First-principles data

r2SCAN+rVV10 run on C14H18Cl2N2 (C2) finished: mean C Bader volume = 10.5 Å^3, mean H Bader volume = 5.0 Å^3, mean N Bader volume = 13.5 Å^3, mean Cl Bader volume = 34.8 Å^3
r2SCAN+U run on In2VF4 (Pbam) finished: mean In Bader volume = 28.1 Å^3, mean V Bader volume = 10.5 Å^3, mean F Bader volume = 14.9 Å^3
r2SCAN+rVV10 run on RbCaBiBr6 (P312) finished: mean Rb Bader volume = 29.7 Å^3, mean Ca Bader volume = 13.8 Å^3, mean Bi Bader volume = 22.0 Å^3, mean Br Bader volume = 44.0 Å^3
r2SCAN+rVV10 run on KAcTe2 (R-3m) finished: mean K Bader volume = 22.9 Å^3, mean Ac Bader volume = 27.8 Å^3, mean Te Bader volume = 56.1 Å^3